Calculated properties

According to r2SCAN+rVV10, Cl6KRbRu in P312 has an E_above_hull of 115 meV atom⁻¹, a cohesive energy per atom of 3.26 eV per atom and a D_calc of 2.54 g cm⁻³.

According to DFT-r2SCAN, LaPd4Au2 in I4/mmm has a g(E_F) of 0.37 per eV per atom.